Simulation summary

Crystal; Space group; Method; States at the Fermi level [per eV per atom]
monoclinic MgAu₂Ge; P2₁/m; DFT-r2SCAN; 0.30
monoclinic W₂NiPt₈; C2/m; DFT-r2SCAN; 0.84